Within r²SCAN+rVV10, C8H12BrN3O3S (space group P21) is found to have a theoretical min. direct gap of 3.04 eV.